Computed values

Q: What does DFT (LDA) give for MnPt6Ni (space group P4/mmm)?
A: The volume is 13.9 Å^3/atom.

Task: estimate the DFT-r2SCAN result for a (001) slab of MoO$_{6}$TaV (space group No. 113) (17.1 Å thin film).
Answer: E$_{surf}$ 2.36 J/m2

Q: What does DFT-r2SCAN give for Ge$_{4}$Ti$_{5}$ (space group No. 62)?
A: The C11 is 255 GPa, the C12 is 76.4 GPa, the C13 is 77.0 GPa, the C22 is 268 GPa, the C23 is 80.2 GPa and the C33 is 257 GPa.

Task: estimate the WC result for BiNbTi$_{2}$ (space group No. 123).
Answer: near-Fermi-level density of states (DOS, window half-width ≈ 0.2 eV) 0.805 states/eV per atom and mean carrier speed at the Fermi energy 3.153 10⁵ m/s

Q: What does DFT-r2SCAN give for AgF$_{6}$PtRb (space group No. 149)?
A: The G-modulus is 6.7 GPa, the tensile modulus is 18.4 GPa, the Poisson's ratio is 0.37, the D$_{calc}$ is 4.80 g cm⁻³, the B is 19.0 GPa and the universal elastic anisotropy (A$_{U}$) is 3.1.

Q: What does DFT-HSE06 give for Br$_{6}$CdTi (space group No. 148)?
A: The Debye temperature Θ$_{D}$ from the average sound velocity is 177.2 K.

Task: estimate the DFT-r2SCAN result for C$_{2}$InNb$_{4}$S (space group No. 187).
Answer: enthalpy of formation -0.74 eV per atom

Task: estimate the DFT-HSE06 result for Ru$_{4}$Sn$_{3}$Ti (space group No. 139).
Answer: calculated band gap E$_{g}$ 0.00 eV

Task: estimate the r²SCAN shifted to the HSE06 gap result for N$_{9}$Si$_{3}$Y$_{5}$ (space group No. 64).
Answer: direct absorption edge (α = 1 μm⁻¹) 3.47 eV, calculated excess of the optical onset over the energy gap 0.46 eV, direct absorption edge (α = 10 μm⁻¹) 3.96 eV, optical absorption coefficient for vertical transitions at a wavelength of 589 nm 0.00 per μm and η$_{max}$ of an ideal 0.5 μm thick solar cell (direct transitions only) 1.7 %

Task: estimate the BEEF-vdW result for a (11$\bar{2}$0) slab of BiHSrZn (space group No. 156) (13.5 Å thin film).
Answer: E$_{vac}$ − E$_{VBM}$ 4.44 eV

Task: estimate the r²SCAN + spin-orbit coupling result for p-type conduction in O$_{2}$RbSb (space group No. 15).
Answer: maximum power factor divided by relaxation time at 300 K 19 ×10¹⁰ W/(m K² s), maximum power factor divided by relaxation time at 600 K 30 ×10¹⁰ W/(m K² s) and maximum power factor divided by relaxation time at 900 K 36 ×10¹⁰ W/(m K² s)

Q: What does DFT-PBEsol give for LiBaSrO6I (space group R3)?
A: The volume is 12.9 Å^3/atom.

Q: What does DFT-r2SCAN give for La6AgGa2 (space group Immm)?
A: The ω$_{p}$ is 1.57 eV, the rms electron group velocity at E$_{F}$ is 1.85 ×10⁵ m/s, the ρλ is 40.6 ×10⁻¹⁶ Ω m², the ħω_p,min is 1.47 eV, the largest principal plasma frequency is 1.64 eV and the product of resistivity and electron mean free path along the most favourable axis is 37.5 ×10⁻¹⁶ Ω m².

Q: What does r²SCAN+rVV10, from the Fermi surface give for N$_{2}$Sn$_{5}$Th$_{2}$ (space group No. 139)?
A: The mean plasma frequency is 4.51 eV.

Task: estimate the r²SCAN + spin-orbit coupling result for p-type conduction in AgBaSb (space group No. 194) (remark: The undoped crystal's own electrons and holes change the coefficient by 10 μV/K or more up to 10¹⁸ per cm³ at 300 K, up to 10¹⁹ at 600 K and up to 10¹⁹ at 900 K, and the second set's often at heavier doping and lower temperature too. Those values hang on the gap, and on giving electrons and holes the same relaxation time. r2SCAN usually makes a gap too narrow. HSE06 gives these bands a gap of 0.33 eV).
Answer: Seebeck coefficient (1e+18 cm⁻³ doping, 300 K) 185 μV/K, Seebeck coefficient (1e+19 cm⁻³ doping, 300 K) 87 μV/K and Seebeck coefficient (1e+20 cm⁻³ doping, 300 K) 45 μV/K

Q: What does r²SCAN+rVV10 give for MnFeSe2 (space group P-4m2) (at 300 K)?
A: The median phonon group velocity (heat-carrying modes, minimum-κ direction) is 1.0 km s⁻¹ and the median relaxation time of heat-carrying phonons along the lowest-κ direction is 45 ps.

Task: estimate the DFT-r2SCAN result for Ga$_{3}$HfZr$_{5}$ (space group No. 193).
Answer: volume 19.8 Å^3/atom

Task: estimate the DFT-r2SCAN result for 2H-YCuO2 (space group P63/mmc).
Answer: temperature derivative of the energy gap at 300 K -0.62 meV/K, ΔE$_{g}$(ZPR) -299 meV, band gap renormalization at 300 K -420 meV, change in band gap from 0 to 300 K -121 meV and isotropic average of the electronic dielectric tensor 4.60

Task: estimate the DFT-r2SCAN result for Ba$_{2}$InRh$_{4}$Sn (space group No. 164).
Answer: ε′(633 nm) 0.89 and imaginary permittivity ε″ at 633 nm 11

Task: estimate the r²SCAN+U result for NaO$_{3}$ (space group No. 44).
Answer: enthalpy of formation -0.73 eV per atom

Task: estimate the SevenNet-0 (machine-learned potential) result for AuIn$_{2}$Pd (space group No. 6) (remark: doubtful).
Answer: lowest optical-branch frequency at the BZ center (negative for an imaginary mode) 31.52 1/cm

Q: What does DFT-r2SCAN give for CrRb$_{2}$Se$_{3}$ (space group No. 15)?
A: The D$_{calc}$ is 4.03 g cm⁻³, the formation energy with respect to competing phases is 45 meV/atom and the crystal binding energy relative to isolated atoms is 3.15 eV per atom.

Q: What does DFT-r2SCAN give for a (101) slab of B19 IrW (space group No. 51) (terminated by W over Ir)?
A: The work function is 4.60 eV.

Task: estimate the DFT-PBEsol result for CaMgN$_{2}$Rh$_{2}$ (space group No. 69).
Answer: volume 14.2 Å^3/atom